Computed values

- TlLuO2 (R-3m): r2SCAN with independent particles and HSE06's gap, where absorption reaches 1 per μm (remark: by direct transitions alone, 0.22 eV above the indirect gap) photon energy at which absorption reaches 1 per μm 2.15 eV
- Tl₄BaTe₇ (C2): an independent-particle absorption spectrum (r2SCAN+rVV10, shifted to HSE06's gap) photon energy at which absorption reaches 1 per μm 0.59 eV, long-wave birefringence by independent particles 1.634, spread of the onset of absorption between polarisations 0.19 eV, long-wave refractive index by independent particles 4.68, electronic permittivity by independent particles 21.95, limiting solar efficiency of a film 50 nm thick 8.8 %